According to r2SCAN+U, tetragonal Cs2RbCu2F7 (space group No. 139) has an electric field gradient Vzz at Cs of 1.84 ×10²¹ V/m², an asymmetry parameter η of the Cs EFG tensor of 0.00, an absolute value of the nuclear quadrupole coupling constant of cesium of 0.152 MHz, a position of the highest-frequency peak in the cesium NQR spectrum of 0.033 MHz, an electric field gradient Vzz at Rb of -0.33 ×10²¹ V/m² and an asymmetry parameter η of the Rb EFG tensor of 0.00.
At the r2SCAN level, trigonal Ce2N2Se (space group No. 164) shows an electric field gradient Vzz at Se of 3.99 ×10²¹ V/m² and an asymmetry parameter η of the Se EFG tensor of 0.00.
According to r2SCAN, orthorhombic Na2CuIrF7 (space group No. 74) has an electric field gradient Vzz at Cu of 25.6 ×10²¹ V/m², an asymmetry parameter η of the Cu EFG tensor of 0.10, an absolute value of the nuclear quadrupole coupling constant of copper of 136 MHz and a position of the highest-frequency peak in the copper NQR spectrum of 68.1 MHz.
According to r2SCAN, monoclinic Y3NiPd (space group No. 12) has an electric field gradient Vzz at Ni of 4.94 ×10²¹ V/m², an asymmetry parameter η of the Ni EFG tensor of 0.22, an absolute value of the nuclear quadrupole coupling constant of nickel of 19.3 MHz, a position of the highest-frequency peak in the nickel NQR spectrum of 9.75 MHz, an electric field gradient Vzz at Pd of 8.90 ×10²¹ V/m² and an asymmetry parameter η of the Pd EFG tensor of 0.25.
At the r2SCAN level, rhombohedral LiCa3PtO6 (space group No. 167) shows an electric field gradient Vzz at Li of -0.01 ×10²¹ V/m², an electric field gradient Vzz at Ca of -1.47 ×10²¹ V/m², an asymmetry parameter η of the Ca EFG tensor of 0.32, an absolute value of the nuclear quadrupole coupling constant of calcium of 1.45 MHz, a position of the highest-frequency peak in the calcium NQR spectrum of 0.308 MHz and an electric field gradient Vzz at O of 10.3 ×10²¹ V/m².
At the r2SCAN level, tetragonal CrFe2AlC (space group No. 123) shows an electric field gradient Vzz at Al of 0.99 ×10²¹ V/m², an asymmetry parameter η of the Al EFG tensor of 0.12, an absolute value of the nuclear quadrupole coupling constant of aluminum of 3.52 MHz, a position of the highest-frequency peak in the aluminum NQR spectrum of 1.05 MHz, an electric field gradient Vzz at C of -0.79 ×10²¹ V/m² and an asymmetry parameter η of the C EFG tensor of 0.39.
At the r2SCAN level, tetragonal MgTa2Co2 (space group No. 127) shows an electric field gradient Vzz at Mg of 1.24 ×10²¹ V/m², an asymmetry parameter η of the Mg EFG tensor of 0.00, an absolute value of the nuclear quadrupole coupling constant of magnesium of 5.95 MHz, a position of the highest-frequency peak in the magnesium NQR spectrum of 1.79 MHz, an electric field gradient Vzz at Ta of 21.6 ×10²¹ V/m² and an asymmetry parameter η of the Ta EFG tensor of 0.18.
According to r2SCAN, C14 Laves phase ZrRu2 has an electric field gradient Vzz at Zr of 0.03 ×10²¹ V/m².
At the r2SCAN level, rhombohedral SrY2Pt9 (space group No. 166) shows an electric field gradient Vzz at Sr of 8.76 ×10²¹ V/m², an asymmetry parameter η of the Sr EFG tensor of 0.00, an absolute value of the nuclear quadrupole coupling constant of strontium of 64.6 MHz, a position of the highest-frequency peak in the strontium NQR spectrum of 10.8 MHz, an electric field gradient Vzz at Y of 1.86 ×10²¹ V/m² and an asymmetry parameter η of the Y EFG tensor of 0.00.
According to r2SCAN, cubic Mn2Pd6B (space group No. 225) has an electric field gradient Vzz at Mn of 0.00 ×10²¹ V/m², an electric field gradient Vzz at Pd of -1.74 ×10²¹ V/m², an asymmetry parameter η of the Pd EFG tensor of 0.00, an absolute value of the nuclear quadrupole coupling constant of palladium of 27.7 MHz, a position of the highest-frequency peak in the palladium NQR spectrum of 8.31 MHz and an electric field gradient Vzz at B of 0.00 ×10²¹ V/m².
According to r2SCAN+rVV10, monoclinic Rb2GeTe2Se (space group No. 12) has an electric field gradient Vzz at Ge of -7.45 ×10²¹ V/m², an asymmetry parameter η of the Ge EFG tensor of 0.65, an absolute value of the nuclear quadrupole coupling constant of germanium of 35.3 MHz, a position of the highest-frequency peak in the germanium NQR spectrum of 5.68 MHz, an electric field gradient Vzz at Se of -35.1 ×10²¹ V/m² and an asymmetry parameter η of the Se EFG tensor of 0.35.
At the r2SCAN level, Na5CoO2Te (space group P4/mmm) shows an electric field gradient Vzz at Co of 6.07 ×10²¹ V/m², an asymmetry parameter η of the Co EFG tensor of 0.00, an absolute value of the nuclear quadrupole coupling constant of cobalt of 61.7 MHz, a position of the highest-frequency peak in the cobalt NQR spectrum of 13.2 MHz, an electric field gradient Vzz at O of 0.149 ×10²¹ V/m² and an asymmetry parameter η of the O EFG tensor of 0.00.